| Compound | Space group | Theory | Remark | Result | experiment |
|---|---|---|---|---|---|
| CmOI | P4/nmm, no. 129 | r2SCAN+rVV10 | - | energy above hull 0.0 meV/atom; cohesive energy 5.69 eV/atom; density 8.77 g/cm³; net moment 0.00 μB per formula unit; formation energy with spin-orbit coupling -2.841 eV/atom | - |
| potassium thallium copper bromide KTlCu$_{2}$Br$_{4}$ | I222, no. 23 | r2SCAN+rVV10 | - | energy above hull 53 meV/atom; cohesive energy 3.04 eV/atom; density 4.94 g/cm³; formation energy with spin-orbit coupling -0.837 eV/atom | - |
| scheelite lutetium lithium fluoride | - | r2SCAN | - | energy above hull 0.0 meV/atom; cohesive energy 5.58 eV/atom; density 6.24 g/cm³ | density = 6.19 g/cm³ (scheelite, single crystal) |
| BaSrBiInO6 | F-43m | r2SCAN | - | energy above hull 46 meV/atom; cohesive energy 4.66 eV/atom; density 7.23 g/cm³; formation energy with spin-orbit coupling -2.052 eV/atom | - |
| C12H16Br2 | P21/c | r2SCAN+rVV10 | - | energy above hull 72 meV/atom; cohesive energy 4.54 eV/atom; density 1.92 g/cm³ | - |
| La$_{2}$GeS$_{5}$ | P2$_{1}$/c, no. 14 | r2SCAN+rVV10 | - | energy above hull 64 meV/atom; cohesive energy 5.21 eV/atom; density 4.14 g/cm³ | density = 4.55 g/cm³ (monoclinic, La2GeS5 type, X-ray density) |
| indium thorium chloride In$_{3}$ThCl$_{7}$ | Cm, no. 8 | r2SCAN+rVV10 | - | energy above hull 50 meV/atom; cohesive energy 3.82 eV/atom; density 4.00 g/cm³; formation energy with spin-orbit coupling -1.685 eV/atom | - |
| lithium lead hafnium sulfide Li$_{2}$Pb$_{3}$HfS$_{6}$ | C2/m, no. 12 | r2SCAN | - | energy above hull 60 meV/atom; cohesive energy 4.12 eV/atom; density 6.16 g/cm³; formation energy with spin-orbit coupling -1.079 eV/atom | - |
| Ac$_{6}$MgGe$_{2}$S$_{14}$ | P3, no. 143 | r2SCAN+rVV10 | - | energy above hull 0.0 meV/atom; cohesive energy 5.31 eV/atom; density 5.63 g/cm³; formation energy with spin-orbit coupling -1.996 eV/atom | - |
| rubidium plutonium zirconium sulfide Rb$_{2}$Pu$_{2}$ZrS$_{6}$ | C2/m, no. 12 | r2SCAN+rVV10 | - | energy above hull 11 meV/atom; cohesive energy 4.97 eV/atom; density 4.91 g/cm³; formation energy with spin-orbit coupling -1.911 eV/atom | - |
| caesium pentafluorotellurate(IV) | Pnma, no. 62 | r2SCAN | - | energy above hull 0.0 meV/atom; cohesive energy 3.64 eV/atom; density 4.21 g/cm³; formation energy with spin-orbit coupling -2.577 eV/atom | density = 4.12 g/cm³ (orthorhombic, single crystal, measured density) |
| Rb$_{2}$NpI$_{2}$Cl$_{4}$ | I4/mmm, no. 139 | r2SCAN+U | - | energy above hull 51 meV/atom; density 3.96 g/cm³ | - |
| manganese platinum selenide MnPt$_{3}$Se$_{8}$ | R$\bar{3}$m, no. 166 | r2SCAN+rVV10 | - | energy above hull 28 meV/atom; cohesive energy 4.10 eV/atom; density 7.83 g/cm³; formation energy with spin-orbit coupling -0.469 eV/atom | - |
| C26H24CdF2N8O10 | P-1 | r2SCAN+rVV10 | - | energy above hull 199 meV/atom; cohesive energy 5.03 eV/atom; density 1.86 g/cm³ | - |
| C$_{10}$H$_{19}$N$_{2}$O$_{5}$P | P$\bar{1}$, no. 2 | r2SCAN+rVV10 | - | energy above hull 175 meV/atom; cohesive energy 4.48 eV/atom; density 1.52 g/cm³ | - |
| Rb2Er2PaTe6 | C2/m | r2SCAN+rVV10 | 4f levels left out | energy above hull 5 meV/atom; density 5.76 g/cm³; net moment without 4f moments 1 μB per formula unit | - |
| Fr$_{4}$BeBi$_{2}$ intermetallic | R$\bar{3}$m, no. 166 | r2SCAN+rVV10 | - | energy above hull 37 meV/atom; density 5.86 g/cm³; formation energy with spin-orbit coupling -0.375 eV/atom | - |
| cesium cadmium zinc oxide Cs$_{2}$CdZn$_{2}$O$_{4}$ | C2/m, no. 12 | r2SCAN | - | energy above hull 19 meV/atom; cohesive energy 3.28 eV/atom; density 6.06 g/cm³ | - |
| thallium aluminum sulfide Tl$_{3}$AlS$_{3}$ | P2$_{1}$/c, no. 14 | r2SCAN+rVV10 | - | energy above hull 22 meV/atom; cohesive energy 3.62 eV/atom; density 6.56 g/cm³; formation energy with spin-orbit coupling -0.695 eV/atom | - |
| lithium samarium telluride Li$_{3}$SmTe$_{3}$ | R$\bar{3}$, no. 148 | r2SCAN+rVV10 | 4f levels left out | energy above hull 27 meV/atom; density 4.69 g/cm³; formation energy with spin-orbit coupling -1.341 eV/atom | - |
| RbOsO3 | P63/mmc | r2SCAN | - | energy above hull 28 meV/atom; cohesive energy 4.87 eV/atom; density 6.43 g/cm³; formation energy with spin-orbit coupling -1.388 eV/atom | - |
| CuCmOTe | P4/nmm | r2SCAN | - | energy above hull 26 meV/atom; cohesive energy 5.11 eV/atom; density 9.75 g/cm³; net moment 0.00 μB per formula unit; formation energy with spin-orbit coupling -1.888 eV/atom | - |
| RbSeF$_{6}$ | R$\bar{3}$m, no. 166 | r2SCAN | - | energy above hull 37 meV/atom; cohesive energy 3.15 eV/atom; density 3.59 g/cm³ | - |
| C$_{20}$H$_{11}$NO$_{2}$ | C2/c, no. 15 | r2SCAN+rVV10 | - | energy above hull 202 meV/atom; cohesive energy 5.67 eV/atom; density 1.57 g/cm³ | - |